Simulation summary

formula  symmetry  case  method  remark  result
beta-Si3N4  P63/m  O-for-N substitution paired with the H interstitial  r2SCAN  the host may rearrange around O_N–H_i(-4); some electrons of O_N–H_i(-4) may be the host's own; O_N–H_i(-4) may not be converged  metastable (3-/4-) defect level above the top of the valence band 4.72 eV
Ba2CuNiO4  C2/m  -  GW (G0W0 from r2SCAN)  -  calculated band gap E_g 2.11 eV